Compound & Space group & System & Theory & Remark & Result \\
\hline
hexagonal Ta$_4$Cu$_3$ & P6/mmm, #191 & non-spin-polarized & r2SCAN & - & calculated band gap 0.00 eV \\
orthorhombic K$_2$PdS$_2$ & Immm, #71 & - & r2SCAN+rVV10 & - & net magnetic moment 0.00 μB/atom \\
L12 Pt3Pb & Pm-3m & wavelength: 633, thickness: 10 & r2SCAN, for the best-conducting or the mean polarisation & above a zero of ε1 at 0.31 eV that is too damped to count & energy of the lowest plasmon for the best-conducting or the mean polarisation 21.84 eV \\
PbLu2F8 & C2/m & - & r2SCAN & - & net magnetic moment 0.00 μB/atom \\